Simulation summary

trigonal Zn3In2S6 [P3m1, No. 156], no spin | r²SCAN+rVV10 | density ρ: 4.41 g/cm^3 | cohesive energy: 3.43 eV per atom [measured: Zn3In2S6 (hexagonal): density 4.23 g/cm³]
monoclinic Gd(TeO3)F [P21/m, No. 11] | DFT-r2SCAN | density ρ: 5.31 g/cm^3 | cohesive energy: 5.22 eV per atom
orthorhombic LiOH·2H2O [Fdd2, No. 43] | r²SCAN+rVV10 | density ρ: 1.49 g/cm^3 | signed distance to the hull of all other phases (positive above): 27 meV per atom | cohesive energy: 3.68 eV per atom
Rb2Au3TlSb2 [R-3m] | r²SCAN+rVV10 | density ρ: 8.19 g/cm^3 | signed distance to the hull of all other phases (positive above): 70 meV per atom | cohesive energy: 2.93 eV per atom
cubic TlTaXeCl6 [F-43m, No. 216] | r²SCAN+rVV10 | density ρ: 4.52 g/cm^3 | signed distance to the hull of all other phases (positive above): 48 meV per atom | cohesive energy: 3.45 eV per atom
BaCa2Bi2 [Cmc21] | r²SCAN+rVV10 | density ρ: 5.63 g/cm^3 | signed distance to the hull of all other phases (positive above): 13 meV per atom | cohesive energy: 3.47 eV per atom
orthorhombic VCl2 [Pnnm, No. 58] | DFT-r2SCAN | density ρ: 3.23 g/cm^3 | cohesive energy: 4.10 eV per atom [measured: VCl2 (P-3m1): cohesive energy 3.98 eV per atom (heats of formation); VCl2 (hexagonal, P-3m1): density 3.09 g/cm³]
Fe6NiAu [I4/mmm] | DFT-r2SCAN | density ρ: 9.76 g/cm^3 | signed distance to the hull of all other phases (positive above): 121 meV per atom | cohesive energy: 4.43 eV per atom | density of states at the Fermi energy: 0.68 per eV per atom
cubic NH4MnF3 [P-43m, No. 215] | r²SCAN+rVV10 | density ρ: 2.91 g/cm^3 | cohesive energy: 3.86 eV per atom [measured: NH4MnF3 (cubic perovskite, Pm-3m): density 2.83 g/cm³ (X-ray diffraction)]
hexagonal Tb2TiB6 [P6/mmm, No. 191] | DFT-PBE | density ρ: 7.29 g/cm^3 | density of states at the Fermi energy: 0.33 per eV per atom
trigonal Nb2CSe2 [P-3m1, No. 164] | vdW-DF3-opt2 | density ρ: 6.90 g/cm^3 | signed distance to the hull of all other phases (positive above): -64 meV per atom | density of states at the Fermi energy: 0.20 per eV per atom
orthorhombic CoTiTe2 [Cmce, No. 64] | r²SCAN+rVV10 | density ρ: 6.65 g/cm^3 | signed distance to the hull of all other phases (positive above): 72 meV per atom | cohesive energy: 4.28 eV per atom | density of states at the Fermi energy: 0.22 per eV per atom
tetragonal CsRbSe [I4/m, No. 87] | r²SCAN+rVV10 | density ρ: 3.78 g/cm^3 | signed distance to the hull of all other phases (positive above): 91 meV per atom | cohesive energy: 2.64 eV per atom
hexagonal LiBeB2C2 [P63/mmc, No. 194] | DFT-r2SCAN | density ρ: 2.44 g/cm^3 | cohesive energy: 5.63 eV per atom | density of states at the Fermi energy: 0.039 per eV per atom
Bi2ThO3S2 [P4/nmm] | r²SCAN+rVV10 | density ρ: 8.30 g/cm^3 | signed distance to the hull of all other phases (positive above): 16 meV per atom | cohesive energy: 5.34 eV per atom
tetragonal Ca4RuRh2H12 [I4/mmm, No. 139] | DFT-r2SCAN | density ρ: 4.19 g/cm^3 | signed distance to the hull of all other phases (positive above): 34 meV per atom | cohesive energy: 3.47 eV per atom | density of states at the Fermi energy: 0.11 per eV per atom